First-principles data

| Compound | Symmetry | System | Method | Result | expt. |
|---|---|---|---|---|---|
| La2Ag2Zn3 | C2/m | - | r2SCAN meta-GGA | stiffness matrix element C44 21.0 GPa; stiffness matrix element C55 12.4 GPa; stiffness matrix element C66 26.0 GPa; stiffness matrix element C15 3.9 GPa; stiffness matrix element C25 -10.3 GPa; stiffness matrix element C35 -12.8 GPa | - |
| SnS | P212121 | (010) surface, ending in half a plane of Sn over Sn, from the bulk band edges | HSE06 hybrid DFT | surface electron affinity (EA) 3.47 eV | SnS (Pnma): surface electron affinity 3.65 eV (single crystal, 300 K, XPS and IPES) |